Simulation summary

Ba2Ag3Se2P2 [I4/mmm] by DFT-PBEsol -> unit cell volume 442.7 Å³, number of atoms in the cell 18, volume per atom 24.59 Å³
MgZn3S2Se2 [Pm] by DFT-HSE06 -> unit cell volume 178.0 Å³, number of formula units Z 1
Y2ZnNi3 [R-3m, #166] by HISS -> unit cell volume (hexagonal axes) 289.9 Å³, number of formula units Z 3
Ba2CuSi [R3m, #160] by DFT-HSE06 -> unit cell volume (hexagonal axes) 460.0 Å³, number of atoms in the cell 12
tin selenide [P2_1/m, #11] by r2SCAN+rVV10 -> unit cell volume (Z = 2) 107.3 Å³
Mg2ScCu [F-43m, #216] by DFT-PBEsol -> unit cell volume (Z = 4) 290.7 Å³
GaVC2 [P6_3mc, #186] by DFT-PBEsol (remark: doubtful) -> unit cell volume (8 atoms) 95.31 Å³
Nb5Sb4 [I4/m, #87] by vdW-DF3-opt2 -> unit cell volume (Z = 2) 380.0 Å³
PdCoSi2 [P2_1, #4] by MACE-MPA-0 (machine-learned potential) -> unit cell volume 98.81 Å³, number of formula units Z 2
delta-hafnium nitride by DFT-PBE -> unit cell volume (Z = 4) 93.85 Å³, volume per atom 11.73 Å³
Cd3ZnTe2S2 [Cmm2, #35] by PBEsol+U -> unit cell volume 444.3 Å³, number of formula units Z 2
Mg17Ga12 [I-43m, #217] by DFT-r2SCAN -> unit cell volume (58 atoms) 1117 Å³
PtCoZnGa [F-43m, #216] by MACE-MPA-0 (machine-learned potential) (remark: not the ground state) -> unit cell volume 215.6 Å³, number of atoms in the cell 16
Zn3Ga6Ge3As4P8 [C2, #5] by DFT-r2SCAN -> unit cell volume (48 atoms) 1002 Å³, volume per atom 20.88 Å³
WPd8 [I4/mmm] by DFT-PBEsol -> unit cell volume 261.7 Å³, number of formula units Z 2, volume per atom 14.54 Å³
Hf2Co3 [Cmce] by DFT-r2SCAN -> unit cell volume 297.6 Å³, number of formula units Z 4
Y3MgGa [Cmcm, #63] by DFT-r2SCAN -> unit cell volume 529.8 Å³, number of formula units Z 4, volume per atom 26.49 Å³
bismuth oxide [P6_3, #173] by DFT-r2SCAN -> unit cell volume 440.0 Å³, number of atoms in the cell 20, volume per atom 22.00 Å³
Yb4OF6 [P4_2/nmc, #137] by DFT-r2SCAN -> unit cell volume 328.5 Å³, number of formula units Z 2
Fe15Co [Pm-3m] by DFT-PBEsol -> unit cell volume (Z = 1) 176.0 Å³
Ag2ZrSe3 [C2/m] by r2SCAN+rVV10 -> unit cell volume (24 atoms) 531.4 Å³
Ta3NbAl4 [Pm] by DFT-HSE06 -> unit cell volume 132.9 Å³, number of atoms in the cell 8
Mo6PtAl [P-4m2] by PET-OMat-S (machine-learned potential) -> unit cell volume (16 atoms) 247.8 Å³
YSc3BN5 [Imm2, #44] by DFT-PBEsol -> unit cell volume (Z = 2) 229.4 Å³